Calculated properties

DFT (r2SCAN) run on orthorhombic K2Li4SbP (space group Pmm2) finished: electron mass (along b) = 0.25 m_e, electron mass (along c) = 0.36 m_e, electron mass (along a) = 0.47 m_e